Simulation summary

With r2SCAN, we obtain for Ti9GaAl2 (P4/mmm) an unscreened plasma frequency of 2.71 eV, a √⟨v_F²⟩ of 2.27 ×10⁵ m/s, a lowest free-carrier plasma energy of 2.56 eV and an ωp,max of 2.79 eV.
Calculations on a Ti(0001) coating on rock salt-structured MgO(110) with r2SCAN+rVV10 (remark: this method failed a lab check: a work of adhesion's change between two substrates) yield an ideal work of separation of 2.89 J m⁻², a metal–substrate work of adhesion Wa (not exceeding 2σ_metal) of 2.89 J m⁻² and a Young's contact angle of 78 degrees.
Calculations on tetragonal Bi5Ba8Br (I-4) with r2SCAN+rVV10 yield an average Ba Bader charge of 1.25 e, an average Bi Bader charge of -1.82 e and an average Br Bader charge of -0.90 e.
With r2SCAN, we obtain for Fe6Zn2CN (C2/m) a ρλ along the worst axis of 25.4 ×10⁻¹⁶ Ω m².